According to r2SCAN, tetragonal CuNiMn2 in I4/mmm, No. 139 has a magnetic moment of 0.00 μB/formula unit.
At the HSE06 level, tetragonal Be2BaN2 in I4/mcm, No. 140 shows a magnetic moment of 0.00 μB/formula unit.